Compound, Symmetry, Functional, Total magnetic moment per formula unit [μ_B]
CaCr2O2(PO4)2, #70, r²SCAN+U, 4.00
Fe2Cu, I4/mmm, r²SCAN, 5.7